Computed values

ScMoO2 [P-1] by r2SCAN meta-GGA -> volumetric mass density 5.83 g/cm^3, energy above the convex hull of competing phases 120 meV atom⁻¹, crystal binding energy relative to isolated atoms 6.52 eV atom⁻¹, density of states at the Fermi level 0.10 per eV per atom
Ba₈Sr₂₃ScO₃₂ [P4/mmm] by PBE0 -> volumetric mass density 5.30 g/cm^3, energy above the convex hull of competing phases 79 meV atom⁻¹
amorphous Al51Si36B13 oxide by r²SCAN+rVV10 (remark: a learned potential made the glass) -> gravimetric density 2.620 g/cm^3, Young's modulus 90.412 GPa, average coordination number of the cations 4.067, average bond length d_avg 1.697 Å, E_form -2.991 eV atom⁻¹
CoBO₃ [R-3c] by r2SCAN meta-GGA -> volumetric mass density 5.01 g/cm^3, energy above the convex hull of competing phases 42 meV atom⁻¹, crystal binding energy relative to isolated atoms 5.78 eV atom⁻¹
CuTiSbS₄ [Pnma] by r²SCAN+rVV10 -> volumetric mass density 4.21 g/cm^3, energy above the convex hull of competing phases 4 meV atom⁻¹, crystal binding energy relative to isolated atoms 4.30 eV atom⁻¹
Cu₃WO₆ [R-3] by r²SCAN+U -> volumetric mass density 7.43 g/cm^3, energy above the convex hull of competing phases 114 meV atom⁻¹ [measured: Cu3WO6 (Pa-3): density = 6620 kg/m³]
K₃Ta₂TcO₈F [Cmmm] by r2SCAN meta-GGA -> volumetric mass density 6.32 g/cm^3, energy above the convex hull of competing phases 63 meV atom⁻¹, crystal binding energy relative to isolated atoms 5.83 eV atom⁻¹
amorphous Si₀.₈₃La₀.₁₇O₀.₈₂N₀.₇₃ by r²SCAN+rVV10 (remark: a learned potential made the glass) -> specific mass 3.54 g/cm^3
Rb₈Zn₈Mo₁₂O₄₇(O₂) [P1] by r2SCAN meta-GGA -> volumetric mass density 4.28 g/cm^3, energy above the convex hull of competing phases 26 meV atom⁻¹, crystal binding energy relative to isolated atoms 4.97 eV atom⁻¹
SrLa₂NiTe₅ [P4/nmm] by r2SCAN meta-GGA -> volumetric mass density 6.28 g/cm^3, energy above the convex hull of competing phases 122 meV atom⁻¹, crystal binding energy relative to isolated atoms 4.27 eV atom⁻¹, density of states at the Fermi level 0.21 per eV per atom
KSn₂Ge₃ [R-3m] by r2SCAN meta-GGA -> volumetric mass density 4.43 g/cm^3, crystal binding energy relative to isolated atoms 3.20 eV atom⁻¹, density of states at the Fermi level 0.318 per eV per atom
Y₃AlO [Pm-3m] by r2SCAN meta-GGA -> volumetric mass density 4.89 g/cm^3, crystal binding energy relative to isolated atoms 5.24 eV atom⁻¹, density of states at the Fermi level 0.574 per eV per atom